DFT results

When NiPt₂Cu₃ intermetallic [No. 47] is calculated with r2SCAN, the conventional cell volume (Z = 1) is 76.40 Å³.

We ran PBEsol on CsNaIn2Br4 [P2/m] and found that its conventional cell volume is 287.7 Å³ and its number of atoms in the cell is 8.

We ran PBEsol on PuRh2Si2 [I4/mmm] (remark: not the ground state) and found that its conventional cell volume is 160.2 Å³ and its number of atoms in the cell is 10.

When sodium chromium sulfide (Na₆CrS₄) [No. 186] is calculated with r2SCAN, the conventional cell volume (Z = 2) is 476.7 Å³.

When Zn2SnGeO6 [R3] is calculated with rigid-ion Morse (force field), the conventional cell volume (hexagonal axes) is 306.4 Å³ and the number of formula units Z is 3.

When rock-salt BiPu is calculated with HSE06, the conventional cell volume (8 atoms) is 272.8 Å³.

We ran PET-OMat-S (machine-learned potential) on WTiCN [No. 160] and found that its conventional cell volume (hexagonal axes) is 122.4 Å³ and its number of formula units Z is 3.

When Ca2ScNbO6 [Fm-3m] is calculated with HSE06, the conventional cell volume is 511.3 Å³ and the number of formula units Z is 4.

When Sb₂TeS₂ [No. 166] is calculated with optB86b-vdW, the conventional cell volume (hexagonal axes) is 404.8 Å³, the number of formula units Z is 3 and the volume per atom is 26.99 Å³.

When WMoN2 [P-3m1] is calculated with SevenNet-l3i5 (machine-learned potential), the conventional cell volume (4 atoms) is 41.19 Å³.

We ran PBEsol on vanadium sulfide (V₉S₈) [No. 1] and found that its conventional cell volume is 243.8 Å³ and its number of atoms in the cell is 17.

When Ta₃NbMo₂ intermetallic [No. 123] is calculated with PBEsol, the conventional cell volume is 100.3 Å³ and the number of formula units Z is 1.

When La2Ti4O11 [P63] is calculated with r2SCAN, the conventional cell volume (Z = 2) is 387.6 Å³.

When Ni2Zr2Ge3 [Cmcm] is calculated with PBEsol, the conventional cell volume is 432.5 Å³ and the number of formula units Z is 4.

We ran r2SCAN+rVV10 on LiCu₂BF₈ [No. 14] and found that its conventional cell volume (Z = 4) is 516.0 Å³ and its volume per atom is 10.75 Å³.

When ZrNiAg₂ intermetallic [No. 59] is calculated with r2SCAN, the conventional cell volume (Z = 4) is 272.6 Å³.

We ran r2SCAN on Na2AgSn [F-43m] and found that its conventional cell volume is 354.6 Å³ and its number of atoms in the cell is 16.

When gallium aluminum phosphide (Ga₅AlP₆) [No. 156] is calculated with PET-OMat-S (machine-learned potential), the conventional cell volume (12 atoms) is 250.8 Å³.

When CdMg₂Ge₃O₆ [No. 8] is calculated with revPBE, the conventional cell volume (24 atoms) is 375.9 Å³ and the volume per atom is 15.66 Å³.

We ran MACE-MPA-0 (machine-learned potential) on PdCu₂ intermetallic [No. 12] and found that its conventional cell volume (12 atoms) is 158.8 Å³.

When Bi₁₅Po₂O₁₆Cl₁₅ [No. 8] is calculated with HSE06+D3, the conventional cell volume (96 atoms) is 1777 Å³ and the volume per atom is 18.51 Å³.

We ran vdW-DF2 on copper indium tin antimonide (Cu₄InSn₂Sb) [No. 139] and found that its conventional cell volume is 371.0 Å³, its number of atoms in the cell is 16 and its volume per atom is 23.19 Å³.

We ran r2SCAN on ordered Cu₃Sb₁.₅As₀.₅ [No. 166] and found that its conventional cell volume (hexagonal axes, 30 atoms) is 597.8 Å³.

When cesium aluminum telluride (CsAlTe₂) [No. 140] is calculated with SG4, the conventional cell volume is 570.0 Å³ and the number of formula units Z is 4.

When titanium tantalum palladium germanide (Ti₂TaPd₃Ge₃) [No. 38] is calculated with PBE, the conventional cell volume is 286.8 Å³ and the number of formula units Z is 2.

When In₃PSb₂ [No. 156] is calculated with PBEsol, the conventional cell volume is 188.7 Å³ and the number of formula units Z is 1.

We ran PBE+D3(BJ) on WNbS₂Se₂ [No. 6] and found that its conventional cell volume is 114.3 Å³ and its number of formula units Z is 1.

When Rh₃PdPt₄ intermetallic [No. 139] is calculated with r2SCAN, the conventional cell volume is 235.7 Å³ and the number of atoms in the cell is 16.

We ran r2SCAN on NiCuSb2 [P-3m1] and found that its conventional cell volume is 73.04 Å³ and its number of formula units Z is 1.

When BaBeGeO4 [P21/c] is calculated with r2SCAN, the conventional cell volume is 382.5 Å³, the number of formula units Z is 4 and the volume per atom is 13.66 Å³.

When magnesium zinc sulfide (Mg₂ZnS₃) [No. 9] is calculated with PET-OMat-S (machine-learned potential), the conventional cell volume is 531.0 Å³ and the number of formula units Z is 4.

We ran r2SCAN+rVV10 on InOCl [No. 59] and found that its conventional cell volume (Z = 2) is 116.2 Å³.